Simulation summary

1. Ta2MoB6 (No. 191): DFT (r2SCAN) unit cell volume 81.09 Å³, number of atoms in the cell 9, volume per atom 9.010 Å³
2. Cs2Ca2PAs (No. 119): MACE-MPA-0 (machine-learned potential) unit cell volume (48 atoms) 1697 Å³
3. Ba2CaAs2 (No. 36): PET-MAD-S 1.6 (machine-learned potential) unit cell volume (20 atoms) 721.7 Å³
4. Sc5InN6 (No. 164): DFT (r2SCAN) unit cell volume (Z = 1) 139.0 Å³